When KBiCdO4 in P2_1/m, #11 is calculated with r2SCAN+rVV10, the cell volume (Z = 2) is 239.5 Å³.
We ran DFT-HSE06 on Li2AgAsS4 in I-42m, #121 and found that its cell volume (Z = 2) is 336.0 Å³ and its volume per atom is 21.00 Å³.
We ran DFT-r2SCAN on LuAcO2Cl2 in Pmc2_1, #26 and found that its cell volume is 233.9 Å³, its number of atoms in the cell is 12 and its volume per atom is 19.49 Å³.
When Rh6SiB2 in Immm is calculated with DFT-r2SCAN, the cell volume (36 atoms) is 424.1 Å³.